Calculated properties

crystal  symmetry  case  theory  remark  result
YCuHfS4  Imma  -  r²SCAN + SOC  The undoped crystal's own electrons and holes change the coefficient by 10 μV/K or more up to 10¹⁹ per cm³ at 600 K and up to 10²⁰ at 900 K, and the second set's often at heavier doping and lower temperature too. Those values, of which some even have their sign reversed, hang on the gap, and on giving electrons and holes the same relaxation time. r2SCAN usually makes a gap too narrow. HSE06 gives these bands a gap of 0.99 eV  intrinsic thermopower at 300 K -159 μV/K; intrinsic thermopower at 600 K -104 μV/K; intrinsic thermopower at 900 K -88 μV/K
LaPdZn2Ga  Imm2  -  DFT-r2SCAN  -  real permittivity ε′ at 633 nm -8.6; imaginary part of the relative permittivity at 633 nm 13
SrIrGe2  Cmcm  -  DFT-r2SCAN  -  CIELAB lightness 70; a* value 1; CIE b* 6; CIELAB chroma C* 7
Ir3RuTe8  R-3  -  DFT-PBEsol  -  volume per atom 22.2 Å³/atom
RbCuAuBr6  P1  -  r²SCAN+rVV10  -  m(Cu) 0.48 μ_B
KPbMnCl5  C2/c  -  r²SCAN+U+rVV10  -  valence-band separation E_v1 − E_v2 within the VBM spin channel 0.19 eV
CaLaAuGa  F-43m  -  HSEsol  -  D(E) averaged from about 0.2 eV below to about 0.2 eV above E_F 0.481 states/eV per atom; average electron speed at the Fermi level 6.383 10⁵ m/s
(001)-oriented CuPb2Sn surface  I4/mcm  -  DFT-r2SCAN  -  work function Φ 3.73 eV
(001)-oriented Ta6Cr5Mn surface  Immm  6.5 Å slab  DFT-HSE06  -  work function Φ 4.60 eV
eta-Mo3Co3N  -  -  DFT-r2SCAN  -  formation energy from the elements -0.14 eV/atom
Tl2SnCl6  Fm-3m  -  DFT-HSE06  -  calculated E_g 3.46 eV
Ba3Hf2Se7  I4/mmm  -  r²SCAN+rVV10  -  valence-band separation E_v1 − E_v2 0.04 eV
Li4ZnNpO6  C2  -  DFT-r2SCAN  -  first-neighbor distance r(Np–O) 2.03 angstrom; first-neighbor distance r(Li–O) 2.09 angstrom; first-neighbor distance r(Zn–O) 2.11 angstrom
Cr2Ru  Fd-3m  -  DFT-r2SCAN  -  shear modulus 128 GPa; elastic modulus 331 GPa; lateral contraction ratio ν 0.30; D_calc 9.40 g/cm^3; bulk modulus 274 GPa; universal anisotropy 0.20
Cr3Mn  Immm  -  DFT-r2SCAN  -  principal EFG component V_zz at the Mn site 0.92 ×10²¹ V/m²; electric field gradient asymmetry η at the manganese nucleus 0.30; Mn NQCC (absolute value) 7.32 MHz; frequency of the uppermost Mn NQR line 2.16 MHz
queitite (Pb4Zn2Si3O11(SO4))  -  -  DFT-r2SCAN  -  calculated E_g (direct) 4.00 eV; calculated electronic band gap E_g with SOC included 3.60 eV